Calculated properties

CuLi4NBr2 in Immm, no. 71 by r2SCAN => conventional cell volume (Z = 2) 275.2 Å³